Calculated properties

| Formula | Symmetry | System | Method | Result |
|---|---|---|---|---|
| triclinic C₈H₂₄Ge₂InP | P1̄, triclinic | - | r²SCAN+rVV10 | hole mass 11° off [110] 10 m₀; m_h* (6° from c*) 24 m₀; hole mass 13° off [11̄0] 26 m₀ |
| rhombohedral Bi₂SSb | R3̄m, rhombohedral | - | optB88-vdW | calculated band gap 0.00 eV |
| orthorhombic dihydroxyaluminum sodium carbonate | Imma, orthorhombic | - | r²SCAN | effective mass of electrons 0.57 m₀ |
| rhombohedral AsBa₈Pd₃ | R3̄m, rhombohedral | - | r²SCAN+rVV10 | overall nucleus-to-nucleus thickness of the 2D sheet 3.38 Å; monolayer strain on release from the crystal 1.0 %; bulk interlayer spacing 7.54 Å; min. interlayer contact length 4.90 Å |
| monoclinic NbO₃ | P2₁/m, monoclinic | - | r²SCAN+D3(BJ) | calculated band gap 0.00 eV |
| tetragonal AgHfTa | P4/nmm, tetragonal | - | TM | DOS near E_F (about ±0.2 eV) 0.846 states/eV per atom |
| orthorhombic Ag₃Sn | - | +2% isotropic strain within the (001) plane | LAK | DOS near E_F (about ±0.2 eV) 0.236 states/eV per atom |
| Mg2NiTa2O8 | C2/c | - | r²SCAN+U | magnetisation μ_0M 0.16 T |
| tetragonal CuK₃O₂ | P4₁2₁2, tetragonal | temperature: 300 | Boltzmann equation in PET-MAD, on a structure that the potential relaxed and DFT didn't | phonon ⟨Γ/ω⟩ at 300 K (MLIP, BTE) 8.50 % |
| tetragonal LiNiP | P4/nmm, tetragonal | - | vdW-DF3-opt1 | calculated band gap 0.00 eV |
| Sc3Ir3Ge2Si | P-62m | - | r²SCAN | CIE 1976 lightness 72; colour parameter a* 7; yellowness (b*) 4; CIELAB chroma 8 |
| hexagonal Si₃ZnZr₅ | P6₃/mcm, hexagonal | - | r²SCAN | CIE 1976 lightness 76; colour parameter a* -1; yellowness (b*) 3; CIELAB chroma 4 |
| rhombohedral BSTa | R3̄m, rhombohedral | - | HSE | calculated band gap 0.00 eV |
| hexagonal Al₃C₃Tm | P6₃/mmc, hexagonal | - | r²SCAN | electron polaron coupling constant α 1.00; polaron binding energy for electrons 47 meV; electron-polaron mass m_pol 0.39 m₀; hole Fröhlich coupling constant 1.11; hole-polaron binding energy E_b 50 meV; effective mass of the hole polaron 0.46 m₀ |
| tetragonal GeSeTi | P4/nmm, tetragonal | - | r²SCAN | ε′(633 nm) 16; imaginary relative permittivity (2nk) at 633 nm 22 |
| orthorhombic Ba₃In₂Si₂ | Immm, orthorhombic | - | r²SCAN | ε_2^inter(0.5 eV) 7.8; ε_2^inter(0.75 eV) 8.1; ε_2^inter(1 eV) 11; ε_2^inter(1.25 eV) 11; ε_2^inter(1.5 eV) 11; ε_2^inter(2 eV) 13 |
| hexagonal Hf₃N₆Nb₂Zr | P6̄m2, hexagonal | - | MACE-MPA-0 (machine-learned potential) | volume 11.4 Å³/atom |
| orthorhombic CrLiO₄V | Imma, orthorhombic | - | r²SCAN+U | volume 10.1 Å³/atom |
| monoclinic CaGe₂O₁₀SrTi₂ | P2₁, monoclinic | - | r²SCAN | bulk modulus divided by modulus of rigidity 2.34; v_l 6.41 km s⁻¹; S-wave velocity V_S 3.34 km s⁻¹; average sound velocity 3.74 km s⁻¹; θ_Debye 481 K; minimum lattice thermal conductivity κ_min 1.4 W m-1 K-1 |
| lomonosovite (Na₅O₁₃PSi₂Ti₂) | - | - | r²SCAN | electric field gradient (EFG) V_zz at phosphorus nuclei 2.22 ×10²¹ V/m²; electric field gradient asymmetry η at the phosphorus nucleus 0.24 |
| CeMnNi4 | F-43m | Y substituting for Ce, 1 in 4 | MACE-MPA-0 (machine-learned potential) | substitution energy E_sub 0.01 eV |
| Zr4Fe | I4/m | - | r²SCAN | volume 20.5 Å³/atom |
| C16H28N10O10Zn | P-1 | - | HSE | calculated minimum direct energy gap 5.01 eV; calculated band gap including spin-orbit coupling 5.01 eV |
| orthorhombic LuNiSn | Pnma, orthorhombic | Sn-119 Mossbauer data | r²SCAN | Sn Mössbauer shift δ (w.r.t. CaSnO₃ or SnO₂) 1.60 mm/s; Sn Mössbauer ΔE_Q -0.90 mm/s; electric field gradient (EFG) V_zz at tin nuclei 10.8 ×10²¹ V/m²; electric field gradient asymmetry η at the tin nucleus 0.06 |